Calculated properties

TiV$_{3}$Ru$_{4}$ in P4/mmm / MACE-MPA-0 (machine-learned potential) / volume of the unit cell (Z = 1): 110.7 Å³
Cs$_{2}$ZnS$_{2}$O$_{6}$ in R$\bar{3}$m / DFT (PBEsol) / unit-cell volume (hexagonal axes): 544.2 Å³ / number of atoms in the cell: 33
BaYAgO$_{3}$ in P2$_{1}$/m / DFT (r2SCAN) / unit cell volume (Z = 2): 222.5 Å³ / volume per atom: 18.54 Å³
Ga$_{2}$Al$_{2}$P$_{3}$N in R3m / DFT (PBEsol) / unit cell volume (hexagonal axes, 24 atoms): 425.0 Å³
Na2YScSe4 in P2/m / DFT (r2SCAN) / unit-cell volume (Z = 1): 194.0 Å³ / volume per atom: 24.25 Å³
HfZr$_{3}$P$_{4}$ in P$\bar{6}$m2 / DFT (r2SCAN) / volume of the conventional unit cell: 295.9 Å³ / number of formula units Z: 2
InAsSe in C2/m / r2SCAN+rVV10 / unit cell volume: 323.0 Å³ / number of atoms in the cell: 12 / volume per atom: 26.92 Å³
AlB2-type CrB2 in P6/mmm / vdW-DF3-opt2 / unit-cell volume: 22.80 Å³ / number of formula units Z: 1